Crystal, Space group, Theory, Result
ZrWMoO7, "P-1, no. 2", r2SCAN meta-GGA, volume of the unit cell (40 atoms) 476.8 Å³; volume per atom 11.92 Å³
VP2, "P6/mmm, no. 191", HSE12s, volume of the conventional unit cell (Z = 1) 37.97 Å³; volume per atom 12.66 Å³